First-principles data

Cd2HgSe2S in Cm / Stillinger-Weber (force field) / unit-cell volume 644.0 Å³ / number of formula units Z 4
LiSnNO in Pmmn / DFT-PBEsol / unit cell volume 85.40 Å³ / number of atoms in the cell 8